orthorhombic K2AcRhO5 [Immm] | r2SCAN meta-GGA | average Bader volume per K atom: 18.8 Å3 | average Bader volume per Rh atom: 9.8 Å3 | average Bader volume per Ac atom: 22.0 Å3 | average Bader volume per O atom: 13.7 Å3
Te2SO7 [Pmn21] | r2SCAN+rVV10 | E_f: -1.25 eV atom⁻¹
Ta12O29 [C2/m] | r2SCAN meta-GGA | occupation n_5d per Ta atom: 2.4 | mean energy of the filled tantalum 5d states measured from the Fermi level: -7.25 eV | occupation n_2p per O atom: 4.9 | mean energy of the filled oxygen 2p states measured from the Fermi level: -6.31 eV
tetragonal CsIr4Al3Ge [P4/nmm], (001) surface plane | r2SCAN+rVV10 | specific surface energy: 0.12 J/m2